Within DFT-HSE06, ZrTiRu₂Rh₂Al₂ in R-3m is found to have a total magnetic moment of 0.00 μB/formula unit. Within DFT-PBE, Zr₂CrB₂ in P4/mbm (remark: not the ground state) is found to have a magnetic moment of 0.90 μB per formula unit.